Ca3LaAl8 (P3m1)
functional: GGA-PBEsol
volume of the conventional unit cell (12 atoms): 254.0 Å³

wurtzite CdO
functional: DFT-LDA
volume of the conventional unit cell (Z = 2): 63.29 Å³

Mg2S3TeZn2 (P-4m2, no. 115)
functional: r²SCAN
volume of the conventional unit cell: 186.2 Å³
number of formula units Z: 1

PbPoTe (Fmmm, no. 69)
functional: r2SCAN+rVV10
volume of the conventional unit cell: 822.7 Å³
number of formula units Z: 8
volume per atom: 34.28 Å³